orthorhombic KEr2CuSe4 (Cmcm, #63) was studied in DFT (r2SCAN), where its B/G ratio equals 1.71, its speed of sound (longitudinal) equals 3.81 km s⁻¹, its transverse sound velocity equals 2.18 km s⁻¹, its average sound speed v_avg equals 2.42 km s⁻¹, its T_Debye equals 247 K and its κ_L,min equals 0.53 W/(m·K).
Within r2SCAN+rVV10 shifted to the HSE06 gap, monoclinic TlAgPu2Cl8 (P2/m, #10) is found to have a long-wavelength limit of the optical refractive index n_∞ of 1.80, a high-frequency dielectric constant ε_∞ of 3.23, a refractive index n (λ = 589 nm) of 1.83, an optical birefringence (λ → ∞) of 0.090, a birefringence at 589 nm of 0.101 and a V_d of 37.
monoclinic KVOF4 (P2_1/c, #14) was studied in hybrid DFT (HSE06), where its high-frequency dielectric constant ε_∞ equals 2.27, its refractive index n equals 1.51, its birefringence equals 0.029, its reflectance R (hν < E_g) equals 0.041 and its α_el equals 7.15 Å³ per formula unit.
Within DFT (r2SCAN), orthorhombic Ti3SnO8 (Immm, #71) is found to have an average electronic contribution to the dielectric constant of 6.09.